Calculated properties

[r²SCAN+rVV10] Ag6Br5Cl [P3m1]: volume = 26.6 Å3/atom